Computed values

Within PBEsol, ordered Sr2Sb0.5As0.5 in P4/mmm (remark: without LO-TO splitting) is found to have a highest zone-center phonon frequency of 143 cm-1.

Within LDA, NiAs-type BaO in P63/mmc (-3% biaxial strain in the (10-10) plane) is found to have a mean electron effective mass of 0.50 m_e. As measured, unstrained BaO (phase not stated) has an electron mass of 0.86 m_e (500 to 700 K, polaron, Hall mobility).

Within r2SCAN, GaAl3As3Sb in P3m1 (-2.4% biaxial strain in the (0001) plane) (remark: without LO-TO splitting) is found to have a highest zone-center phonon frequency of 391 cm-1.

Within r2SCAN+rVV10, C13H8AgF3N4O3S2 in P-1 is found to have a bulk over shear modulus of 2.69, a longitudinal sound speed of 4.06 km/s, a transverse sound speed of 2.02 km/s, a mean sound speed of 2.27 km/s, a Debye temperature of 304 K and a minimum lattice thermal conductivity of 0.91 W/(m K).

BaPt2Sn2 in P4/nmm was studied in r2SCAN, where its density equals 10.46 g/cm³, its energy above competing phases equals 11 meV/atom, its cohesive energy equals 4.84 eV/atom and its states at Fermi level equals 0.47 per eV per atom.

2H-NbSe2 was studied in r2SCAN+rVV10, where its interband ε2 (0.5 eV) equals 0.08, its interband ε2 (0.75 eV) equals 2.0, its interband ε2 (1 eV) equals 3.8, its interband ε2 (1.25 eV) equals 4.2, its interband ε2 (1.5 eV) equals 8.8 and its interband ε2 (2 eV) equals 5.6.

Within PBEsol with spin–orbit coupling, Hf2V3Ir in R-3m is found to have a superconducting temperature at other mu star (0.10) of 0.00 K and a superconducting temperature at other mu star (0.16) of 0.00 K.

In2ZrI4Cl2 in C2/m was studied in r2SCAN+rVV10, where its mean electron effective mass equals 0.99 m_e.

Within r2SCAN with spin–orbit coupling, holes in rock-salt ScAs in Fm-3m (remark: The undoped crystal's own electrons and holes change the coefficient by 10 μV/K or more up to 10²¹ per cm³ at 300 K, up to 10²¹ at 600 K and up to 10²¹ at 900 K, and the second set's often at heavier doping and lower temperature too. Those values, of which some even have their sign reversed, hang on the overlap, and on giving electrons and holes the same relaxation time. r2SCAN can close a real gap. HSE06 gives these bands no gap) is found to have a Seebeck coefficient at 300 K (doping 1e+18 per cm³) of -5 μV/K, a Seebeck coefficient at 300 K (doping 1e+19 per cm³) of -5 μV/K, a Seebeck coefficient at 300 K (doping 1e+20 per cm³) of -5 μV/K and a Seebeck coefficient at 300 K (doping 1e+21 per cm³) of 0 μV/K.

Within HSE06 with spin–orbit coupling, CB electrons in LaAlGe in I41md is found to have a highest power factor over relaxation time (300 K) of 21 ×10¹⁰ W/(m K² s), a highest power factor over relaxation time (600 K) of 56 ×10¹⁰ W/(m K² s) and a highest power factor over relaxation time (900 K) of 71 ×10¹⁰ W/(m K² s).

The (100) surface plane of C14H20CoCuN4O12 in P-1 (outermost layer O, subsurface H and HO, from the bulk band edges) was studied in HSE06, where its surface electron affinity equals 3.69 eV.

Within r2SCAN+rVV10, CaLaY2Te4 in P2/m is found to have a calculated band gap with spin-orbit coupling of 0.00 eV.